Calculations on Bi3InO6 (space group R-3) with MPB, on r²SCAN with the gap of HSE06 yield a short-wavelength limit of anomalous group-velocity dispersion in a waveguide of 740 nm. With MPB, on r²SCAN with the gap of HSE06, we obtain for ThTeS (space group R3m) a short-wavelength limit of anomalous group-velocity dispersion in a waveguide of 759 nm.